DFT results

Q: What does v2-sregTM give for a neutral magnesium vacancy in AlMgZr2 (I4/mmm, no. 139) (supercell size: 32 atoms)?
A: The DOS near E_F (about ±0.4 eV) is 0.893 states/eV per atom.

Q: What does r²SCAN+SOC give for a neutral barium vacancy in BaPtZn (P6_3/mmc, no. 194) (supercell size: 24 atoms) (remark: doubtful)?
A: The DOS near E_F (about ±0.4 eV) is 0.311 states/eV per atom.

Q: What does r2SCAN give for C4MoSi2Zr (P3m1, no. 156) (P3m1 configuration, 10% heteroatomic pairs) (remark: doubtful: the average over energy may be far from the value at the Fermi level itself, and can even change the other way)?
A: The DOS near E_F (about ±0.4 eV) is 0.265 states/eV per atom.

Task: estimate the r2SCAN result for AuCu3Zn4 (P4/mmm, no. 123).
Answer: DOS near E_F (about ±0.4 eV) 0.243 states/eV per atom

Q: What does r2SCAN give for a neutral Ca vacancy in CaPt2Ga2 (P4/nmm) (30-atom cell)?
A: The DOS near E_F (about ±0.4 eV) is 0.397 states/eV per atom.

Task: estimate the revTPSS result for C6Nb2Ta3Ti (P3m1, no. 156).
Answer: DOS near E_F (about ±0.4 eV) 0.323 states/eV per atom

Q: What does PBEsol give for U2AsPS2 (P4/nmm) (1 + 1 superlattice)?
A: The DOS near E_F (about ±0.4 eV) is 1.584 states/eV per atom, the spin polarization near the Fermi level is 64.56 % and the maximum site-projected spin moment is 1.776 Bohr magnetons.

Task: estimate the LDA result for Ag2HfZr (Cmm2, no. 35).
Answer: DOS near E_F (about ±0.4 eV) 0.502 states/eV per atom

Q: What does r2SCAN give for Ba3Bi2FeO9 (P-3m1, no. 164)?
A: The DOS near E_F (about ±0.4 eV) is 0.083 states/eV per atom, the spin polarization near the Fermi level is -22.34 % and the maximum site-projected spin moment is 3.872 Bohr magnetons.

Q: What does LAK give for Hf4CoP (P4/mcc)?
A: The DOS near E_F (about ±0.4 eV) is 0.826 states/eV per atom.

Q: What does PBEsol give for MoNbTa (I4/mmm, no. 139)?
A: The DOS near E_F (about ±0.4 eV) is 0.919 states/eV per atom, the G_H is 72.97 GPa, the polycrystalline Young's modulus (Hill) is 197.1 GPa, the highest Γ-point phonon frequency of the simulation cell is 246.3 cm⁻¹, the enthalpy of mixing ΔH_mix from the P4/mmm end members TaMo2 and TaNb2 is 11.21 meV/atom and the ν_VRH is 0.351.

Task: estimate the PBEsol result for Co6Sc3TiZr2 (Cmmm, no. 65) (+2.4% (001) biaxial strain, out-of-plane dimension fixed).
Answer: DOS near E_F (about ±0.4 eV) 0.761 states/eV per atom, spin polarization near the Fermi level 8.19 %, maximum site-projected spin moment 0.714 Bohr magnetons, strain energy 16.83 meV/atom and mean in-plane stress (negative in compression) 7.305 GPa

Q: What does PBEsol give for cobalt replacing manganese in CrB-type manganese monoboride (sublattice concentration 1/12)?
A: The DOS near E_F (about ±0.4 eV) is 0.676 states/eV per atom, the spin polarization near the Fermi level is 16.61 %, the cell spin magnetic moment is 17.83 Bohr magnetons and the maximum site-projected spin moment is 1.721 Bohr magnetons.

Task: estimate the PBEsol result for ZrPt6Si4 (P-6m2).
Answer: DOS near E_F (about ±0.4 eV) 0.354 states/eV per atom

Task: estimate the r²SCAN+SOC result for aluminum replacing tin (next to 6 Nb and 6 Sn) in C2Nb3Sn2Ti (P3m1, no. 156) (sublattice concentration 1/8).
Answer: DOS near E_F (about ±0.4 eV) 0.505 states/eV per atom

Task: estimate the HSE06 result for a neutral aluminum-on-copper antisite (10-fold site) in Al2Cu9Y3 (C2/m, no. 12) (supercell size: 28 atoms).
Answer: DOS near E_F (about ±0.4 eV) 0.403 states/eV per atom

Task: estimate the HSE06 result for a neutral strontium vacancy in Ca6IrPdSr2 (Fm-3m, no. 225) (supercell size: 30 atoms).
Answer: DOS near E_F (about ±0.4 eV) 0.602 states/eV per atom

Q: What does vdW-DF-cx give for Br2IZr (Ama2, no. 40)?
A: The DOS near E_F (about ±0.4 eV) is 0.593 states/eV per atom.

Task: estimate the optB88-vdW result for Ba4MgIn (P4/mmm).
Answer: DOS near E_F (about ±0.4 eV) 1.076 states/eV per atom

Task: estimate the PBEsol result for Al3N2Sc9 (P-3m1, no. 164) (biaxially strained by +1.5% in the (0001) plane).
Answer: DOS near E_F (about ±0.4 eV) 0.774 states/eV per atom, strain energy 5.267 meV/atom and mean in-plane stress (negative in compression) 3.095 GPa

Task: estimate the AM05 result for lanthanum replacing calcium in infinite-layer CaCuO2 (sublattice concentration 1/8).
Answer: DOS near E_F (about ±0.4 eV) 0.166 states/eV per atom

Task: estimate the rev-vdW-DF2 result for BaFeMnP2 (I-4m2, no. 119) (remark: doubtful: the result may owe much to the strain of another method's geometry).
Answer: DOS near E_F (about ±0.4 eV) 0.768 states/eV per atom and maximum site-projected spin moment 2.834 Bohr magnetons

Q: What does AM05 give for InNi3Se2Sn (R-3m, no. 166)?
A: The DOS near E_F (about ±0.4 eV) is 0.540 states/eV per atom.

Q: What does PBEsol give for Li substituting for Al (8-fold site) in Pd5Al3 (Pbam) (1 in 12)?
A: The DOS near E_F (about ±0.4 eV) is 0.284 states/eV per atom.

Q: What does PBEsol give for BiS2Sc4 (P2_1/m, no. 11)?
A: The DOS near E_F (about ±0.4 eV) is 0.587 states/eV per atom.

Q: What does MVS give for CuRu2Ti3 (I4/mmm, no. 139) (I4/mmm configuration, 67% heteroatomic pairs)?
A: The DOS near E_F (about ±0.4 eV) is 0.663 states/eV per atom.

Task: estimate the LDA result for Al2As5B4P (Cm, no. 8).
Answer: DOS near E_F (about ±0.4 eV) 0.087 states/eV per atom

Q: What does HSE06 give for InOSr3 (Pm-3m, no. 221) (remark: doubtful: the average over energy may be far from the value at the Fermi level itself, and can even change the other way)?
A: The DOS near E_F (about ±0.4 eV) is 0.572 states/eV per atom.

Task: estimate the r2SCAN result for zirconium replacing vanadium in Nb7V (I4/mmm, no. 139) (sublattice concentration 1/4).
Answer: DOS near E_F (about ±0.4 eV) 1.423 states/eV per atom

Task: estimate the r²SCAN+SOC result for a neutral niobium-on-arsenic antisite in AsNb2Ti (P1, no. 1) (supercell size: 32 atoms).
Answer: DOS near E_F (about ±0.4 eV) 0.792 states/eV per atom

Q: What does rMS-RPBEl give for a neutral tellurium-on-selenium antisite in SeTaTe3Zr (P3m1, no. 156) (supercell size: 24 atoms)?
A: The DOS near E_F (about ±0.4 eV) is 0.436 states/eV per atom.

Task: estimate the r²SCAN+D3(BJ) result for Sn4Te10V (P-3m1, no. 164) (ε_[11-20] = -3%, uniaxial) (remark: doubtful: it relaxed to a cell whose proportions differ from the given one's by over 8%).
Answer: DOS near E_F (about ±0.4 eV) 0.461 states/eV per atom, spin polarization near the Fermi level 20.00 %, maximum site-projected spin moment 1.978 Bohr magnetons, strain energy 0.981 meV/atom and uniaxial tensile stress (negative in compression) -1.259 GPa